HSE06 gives the V 2p3/2 core level of InVO4 (space group Cmcm) a core-level binding energy referenced to the VBM of 513.88 eV.
r²SCAN+rVV10 gives TlSr6Ag3Te14 (space group P63/mcm, No. 193) a formation energy from the elements of -1.0 eV per atom.
r²SCAN+rVV10 with HSE06 band edges predicts that Mg (0001) deposited on SiGe (110) (remark: this method failed a lab check: a barrier's change between two metals on one substrate) has an n-type Schottky barrier of 0.623 eV and a p-type Schottky barrier of 0.385 eV.
r2SCAN predicts that Sr2ZnRhO6 (space group R-3) has a main component Vzz of the EFG tensor at Sr of 2.41 ×10²¹ V/m², a strontium electric field gradient (EFG) asymmetry parameter of 0.08, a magnitude of e²qQ/h at the Sr site of 17.8 MHz, a maximum strontium nuclear quadrupole resonance (NQR) frequency of 2.96 MHz, a main component Vzz of the EFG tensor at Zn of 0.50 ×10²¹ V/m² and a zinc electric field gradient (EFG) asymmetry parameter of 0.30.
PBEsol predicts that TaV3Mo4 (space group Pmmm) has a D(E) averaged from about 0.4 eV below to about 0.4 eV above EF of 0.807 states/eV per atom.
r²SCAN+U predicts that Na6Fe2(CO3)4(SO4) (space group Fddd, No. 70) has an energy above the convex hull of 0.0 meV per atom and a volumetric mass density of 2.90 g/cc. In the lab, Na6Fe2(CO3)4(SO4) (ferrotychite, Fd-3) shows a density of 2.79 g/cm³.
r2SCAN predicts that Sc2RhAu (space group P4/mmm, No. 123) has a width of the hyperbolic frequency range of 0.00 eV and an avg. Im ε_inter for λ from 800 to 2500 nm of 16.
r2SCAN predicts that BaMg2Ir2 (space group I4/mmm) has a formation energy from the elements of -0.3 eV per atom.